| formula | space group | case | functional | result |
|---|---|---|---|---|
| C22H26N4O2S2 | No. 2 | - | r²SCAN+rVV10 | field gradient Vzz (O) -15.3 ×10²¹ V/m²; field gradient's asymmetry (O) 0.17; quadrupole coupling size (O) 9.48 MHz; highest NQR line (O) 2.83 MHz; field gradient Vzz (S) 20.4 ×10²¹ V/m²; field gradient's asymmetry (S) 0.75 |
| Sr2TiO(PO4)2 | Cc | at 600 K | r²SCAN | lattice thermal conductivity 1.5 W/(m K); isotopically pure lattice thermal conductivity 1.5 W/(m K); lattice thermal conductivity in 100 nm grains 1.5 W/(m K); lattice thermal diffusivity 0.51 mm²/s; isochoric heat capacity 2.99 MJ/(m³ K); heat capacity weighted anharmonic linewidth percent of frequency 6.1 |
| Mg2(AsO4)F | No. 9 | - | r²SCAN | elastic constant (C46) 3.8 GPa |
| Zr3TiO | Pm-3m | - | PBEsol | bulk modulus 144 GPa |